Simulation summary

- Co2PtSe4 [Fd-3m]: HSE theoretical band gap 0.00 eV
- Cs3BaCa2H9 [P-3m1]: r²SCAN theoretical band gap 3.15 eV